Formula	Symmetry	Method	Result
Cs4SrU3O12	Im-3m	r2SCAN shifted to the HSE06 gap+SOC	direct absorption onset at α = 10 μm⁻¹ 3.89 eV; direct absorption coefficient at 589 nm 0.00 per μm; theoretical maximum power conversion efficiency of a 0.5 μm thick solar cell from direct absorption 1.9 %
monoclinic RbNpCl4	C2/c	r2SCAN+rVV10 shifted to the HSE06 gap	direct absorption onset at α = 10 μm⁻¹ 1.56 eV; theoretical maximum power conversion efficiency of a 0.5 μm thick solar cell from direct absorption 26.9 %
cubic KBa4Np3O12	Im-3m	r2SCAN shifted to the HSE06 gap	direct absorption onset at α = 10 μm⁻¹ 3.38 eV; direct absorption coefficient at 589 nm 0.00 per μm; theoretical maximum power conversion efficiency of a 0.5 μm thick solar cell from direct absorption 2.9 %
CaNpF6	Fm-3m	r2SCAN shifted to the HSE06 gap	direct absorption onset at α = 10 μm⁻¹ 7.95 eV; direct absorption coefficient at 589 nm 0.00 per μm; theoretical maximum power conversion efficiency of a 0.5 μm thick solar cell from direct absorption 0.0 %
cubic cesium hexachlororhenate	Fm-3m	r2SCAN+rVV10 shifted to the HSE06 gap	direct absorption onset at α = 10 μm⁻¹ 3.32 eV; direct absorption coefficient at 589 nm 0.00 per μm; theoretical maximum power conversion efficiency of a 0.5 μm thick solar cell from direct absorption 1.2 %
cubic potassium aluminate	-	r2SCAN shifted to the HSE06 gap	direct absorption onset at α = 10 μm⁻¹ 6.64 eV; direct absorption coefficient at 589 nm 0.00 per μm; theoretical maximum power conversion efficiency of a 0.5 μm thick solar cell from direct absorption 0.0 %
cubic Np(BH4)3	Fm-3c	r2SCAN shifted to the HSE06 gap	direct absorption onset at α = 10 μm⁻¹ 3.59 eV; direct absorption coefficient at 589 nm 0.00 per μm; theoretical maximum power conversion efficiency of a 0.5 μm thick solar cell from direct absorption 1.2 %